First-principles data

MnGa2O4 in I-4 by r2SCAN+U → calculated smallest direct band-gap energy Eg,dir 1.98 eV
TaMo2Fe9 in R-3m by r²SCAN → ⟨V_Bader⟩(Ta) 16.0 Å³, ⟨V_Bader⟩(Mo) 15.8 Å³, ⟨V_Bader⟩(Fe) 12.0 Å³
NiCu2Al in I-4m2, (100) surface, 5.4 Å film by r²SCAN → specific surface energy 1.93 J/m2
AlBAs2 in Pmn2_1 by r²SCAN → atomic volume 18.0 A^3/atom